Formula & Space group & Method & Result \\
\hline
Bi4Al3N7 & R3m & GGA-PBEsol & cell volume (hexagonal axes) 539.5 Å³; number of formula units Z 3 \\
CrMo3Nb2 & R-3m, No. 166 & GGA-PBEsol & cell volume (hexagonal axes) 287.0 Å³; number of formula units Z 3; volume per atom 15.94 Å³ \\
AlCu2InO4 & P-3m1, No. 164 & GGA-PBE & cell volume 97.78 Å³; number of formula units Z 1 \\
NiZr3 & Cmcm, No. 63 & r2SCAN meta-GGA & cell volume (Z = 4) 318.6 Å³; volume per atom 19.91 Å³ \\
AsNb2P & Cm, No. 8 & r2SCAN meta-GGA & cell volume 268.4 Å³; number of formula units Z 4 \\
Br9Rb3Sb2 & P-3m1, No. 164 & r²SCAN+rVV10 & cell volume (Z = 1) 497.4 Å³; volume per atom 35.53 Å³ \\
Pt2RuSc3 & P4/mmm, No. 123 & r2SCAN meta-GGA & cell volume 102.7 Å³; number of atoms in the cell 6 \\
Cs2S3SeSn2Sr & Cm, No. 8 & HSE06 hybrid DFT & cell volume (18 atoms) 606.1 Å³ \\